Calculated properties

compound, space group, case, theory, remark, result, experiment
rhombohedral yttrium oxychloride, -, -, r2SCAN+rVV10, -, E_hull 0.0 meV per atom; atomisation energy per atom 6.34 eV/atom; D_calc 4.05 g cm⁻³, -
Ti3Sn7O20, Cmmm, -, r²SCAN, -, formation energy from the elements -2.29 eV/atom, -
Rb2GeCl6, Fm-3m, -, r²SCAN, -, ε∞ (r2SCAN) 2.91, -
Ba2CuZnO4 (barium copper zinc oxide), P4/mmm, -, OFR2, -, electronic DOS in a window of about ±0.2 eV centered on the Fermi energy 0.088 states/eV per atom, -
AcAs (actinium arsenide), Fm-3m, -, r²SCAN, -, "lattice contribution to the thermal conductivity at 300 K, maximized over direction (Boltzmann equation, r2SCAN functional) 10.10 W m-1 K-1; lattice thermal conductivity enhancement on isotopic purification at 300 K (r2SCAN) 0 %", -
LiAlSi, F-43m, electrons, HSE06 with spin–orbit coupling, -, "S (300 K, doping 1e+18 cm⁻³) -431 μV K⁻¹; S (300 K, doping 1e+19 cm⁻³) -238 μV K⁻¹; S (300 K, doping 1e+20 cm⁻³) -83 μV K⁻¹; S (300 K, doping 1e+21 cm⁻³) -25 μV K⁻¹", -
Ba2SrSc2O6 (barium strontium scandium oxide), I4/mmm, 600 K, r²SCAN, -, 3rd-order/2nd-order force ratio in percent for thermal displacements with classical statistics 21; percentage of the inverse lifetime of heat-carrying phonons due to four-phonon collisions 16; off-diagonal contribution to lattice thermal conductivity in percent 20, -
Pt-Au compound PtAu3, C2/m, -, r²SCAN, -, "L* value 81; CIELAB red-green coordinate a* 2; CIELAB b* (+ yellow, − blue) 4; colour coordinate C* (CIELAB) 4", -
Ca2LaNi4In2, C2/m, -, r²SCAN, -, density of electronic states at εF 0.61 per eV per atom, -
Sr2PdPtAl4, Amm2, -, r²SCAN, -, formation energy from the elements -0.77 eV/atom, -
MgCd6S3Te4, R3m, "neutral Te-on-S antisite (site 1 of 3), 42-atom cell", HISS, -, computed maximum bandgap in the neighbourhood of the Fermi energy 1.319 eV; computed energy gap between occupied and unoccupied states 1.319 eV, -
Ag2MoO4(110) [Fd-3m]/CdTe(110) [F-43m] junction, -, -, r2SCAN+rVV10, -, work of separation 0.602 J/m²; closest atomic contact across the interface 2.20 Å; dipole potential step across the interface 0.514 eV, -
Sr3GeO, Pnma, -, r2SCAN+rVV10, -, formation energy from the elements -1.64 eV/atom, -
Sn, I41/amd, -, r²SCAN, elastically unstable, D_calc 6.95 g cm⁻³, "Sn (phase not stated): density = 7.3 g/cm³ (293 K, higher of two allotrope values)"
Tb-Rh-In compound TbRhIn, P-62m, -, r²SCAN, -, R at λ = 450 nm 53 %; R at λ = 550 nm 48 %; R at λ = 633 nm 46 %; R at λ = 650 nm 47 %, -
Zr-Cu-Zn compound Zr2CuZn6, P-3m1, -, r²SCAN, "metallic, and in good metals electrons carry most of the heat", ratio of bulk to shear moduli (K/G) 3.69; speed of sound (longitudinal) 4.51 km/s; transverse acoustic velocity 2.01 km/s; average elastic wave velocity vm 2.27 km/s; Debye temperature (ΘD) 270 K; glass limit of κ_lat 0.76 W m-1 K-1, -